First-principles data

According to DFT-r2SCAN, Sr3CuIrO6 [C2/c] has a 44 component of the elastic stiffness tensor in Voigt notation of 53.8 GPa, a 55 component of the elastic stiffness tensor in Voigt notation of 72.4 GPa, a 66 component of the elastic stiffness tensor in Voigt notation of 50.0 GPa, a 15 component of the elastic stiffness tensor in Voigt notation of 8.3 GPa, a 25 component of the elastic stiffness tensor in Voigt notation of -2.9 GPa and a 35 component of the elastic stiffness tensor in Voigt notation of -8.7 GPa.